Task: estimate the r²SCAN result for the point defect Si_{Se} in B4 MgSe (sublattice concentration 1/36).
Answer: net magnetic moment of the simulation cell (spin only) 2 μB

Task: estimate the r²SCAN+rVV10 result for Si substituting for As in InGa3P3As [R3m] (1 in 4) (remark: doubtful: the moment doesn't fit the electron count, so bands are partly filled on this k-mesh).
Answer: net magnetic moment of the simulation cell (spin only) 0.556 μB and maximum atom-resolved spin moment 0.116 μB

Task: estimate the r²SCAN result for Au substituting for Mg in MgZn2Se2Te [Imm2] (1 in 5).
Answer: net magnetic moment of the simulation cell (spin only) 1 μB and maximum atom-resolved spin moment 0.193 μB

Task: estimate the GGA-PBEsol result for the point defect Br_{F} (next to 2 Cu) in CuHgF5 [P-1, No. 2] (sublattice concentration 1/20).
Answer: net magnetic moment of the simulation cell (spin only) 0.000 μB and maximum atom-resolved spin moment 0.916 μB

Q: What does GGA-PBEsol give for the point defect Fe_{Cu} in alpha-CuInSe2 (dopant: Fe, 12.5%)?
A: The net magnetic moment of the simulation cell (spin only) is 3.074 μB and the maximum atom-resolved spin moment is 2.670 μB.

Q: What does GGA-PBEsol give for the point defect N_{O} (3-fold site) in a sheet of MnTeMoO6 (sublattice concentration 1/24) (remark: not the ground state)?
A: The net magnetic moment of the simulation cell (spin only) is 19 μB and the maximum atom-resolved spin moment is 4.149 μB.

Q: What does GGA-PBEsol give for the point defect V_{Al}⁰ in C15 PuAl2 (simulation box of 24 atoms) (remark: doubtful)?
A: The net magnetic moment of the simulation cell (spin only) is 0.000 μB and the maximum atom-resolved spin moment is 4.596 μB.

Q: What does GGA-PBEsol give for the point defect V_{Ga}⁰ in Mn2FeGa [P4/mmm, No. 123] (simulation box of 32 atoms) (remark: doubtful)?
A: The net magnetic moment of the simulation cell (spin only) is 46.62 μB.

Task: estimate the SOGGA11 result for the point defect Cu_{Ni} (site 2 of 2) in kagome-staircase Ni3V2O8 (sublattice concentration 1/6) (remark: doubtful: the moment doesn't fit the electron count, so bands are partly filled on this k-mesh).
Answer: net magnetic moment of the simulation cell (spin only) 9.755 μB and maximum atom-resolved spin moment 1.511 μB